Calculated properties

When B1 zinc oxide is calculated with rigid-ion Morse (force field), the unit cell volume is 72.43 Å³, the number of formula units Z is 4 and the volume per atom is 9.053 Å³.
When Ge3Sn (P3m1) is calculated with GFN1-xTB (tight binding), the volume of the conventional unit cell is 210.1 Å³ and the number of formula units Z is 2.
When PbGe4C (P3m1) is calculated with GAM, the conventional cell volume is 137.6 Å³, the number of formula units Z is 1 and the volume per atom is 22.94 Å³.
When Zr4FeNiSb2 (Pm) is calculated with N12, the unit cell volume (Z = 1) is 152.5 Å³.
When BaSr2Al2SnO9 (P-3m1) is calculated with DFT-PBEsol, the unit-cell volume (Z = 1) is 180.2 Å³.
We ran mBEEF on Ca2CdSbBr3 (P4/mmm) and found that its conventional cell volume is 228.4 Å³ and its number of formula units Z is 1.
When Mg3Zn4S5Se2 (R3m) is calculated with DFT (r2SCAN), the unit-cell volume (hexagonal axes) is 914.9 Å³ and the number of formula units Z is 3.
We ran PET-OMAD-S (machine-learned potential) on NbW2B6 (R-3m) and found that its volume of the unit cell (hexagonal axes, Z = 3) is 238.1 Å³ and its volume per atom is 8.819 Å³.
When C16H18AuCl2NO2 (P-1) is calculated with r2SCAN+rVV10, the cell volume is 809.6 Å³ and the number of formula units Z is 2.
We ran SevenNet-l3i5 (machine-learned potential) on BaSr3Sn4O12 (Im-3m) and found that its volume of the conventional unit cell (40 atoms) is 563.8 Å³.
We ran DFT-PBEsol on LaAu4 (I4/mmm) and found that its unit cell volume is 209.5 Å³ and its number of formula units Z is 2.
We ran DFT-PBE on SnF2 (P42/mnm) (remark: doubtful) and found that its cell volume is 118.8 Å³ and its number of atoms in the cell is 6.
When Ca2Zn2SeTe3 (Cm) is calculated with DFT-PBEsol, the unit cell volume (16 atoms) is 459.5 Å³.
We ran DFT-PBEsol on ZrCoZn (Imma) and found that its unit cell volume is 173.6 Å³ and its number of formula units Z is 4.
When chalcopyrite AgGaS2 (I-42d) is calculated with SCAN, the volume of the conventional unit cell is 341.5 Å³ and the number of formula units Z is 4.
We ran DFT (LDA) on Na4Se3S (P3m1) and found that its conventional cell volume (8 atoms) is 180.4 Å³.